Computed values

## tetragonal CeCu₂Sn₂ (I4/mmm, No. 139)
MACE-MPA-0 (machine-learned potential) results
conventional cell volume (Z = 2): 214.4 Å³

## Ru$_{3}$Ir$_{2}$Co$_{2}$ (R$\bar{3}$m, no. 166)
PBEsol results
conventional cell volume (hexagonal axes): 270.1 Å³
number of atoms in the cell: 21